{"formula": "interface between IrPt and a-ZrO2", "xc": "r2SCAN", "remark": "a learned potential made the glass; this method failed a lab check: effective work function on HfO₂", "effective work function of the metal on the dielectric [eV]": 5.04}
{"formula": "interface between Co3Ta and a-HfO2", "xc": "r2SCAN", "remark": "a learned potential made the glass; this method failed a lab check: effective work function on HfO₂", "effective work function of the metal on the dielectric [eV]": 4.03}
{"formula": "Os3W on amorphous Al2O3", "xc": "r2SCAN", "remark": "a learned potential made the glass; this method failed a lab check: effective work function on HfO₂", "effective work function of the metal on the dielectric [eV]": 4.449}
{"formula": "interface between crystalline Cu3Ni and a-HfO2, interfacial oxygen 2 nm⁻²", "xc": "r2SCAN", "remark": "a learned potential made the glass; this method failed its lab check", "effective work function of the metal on the dielectric [eV]": 5.131}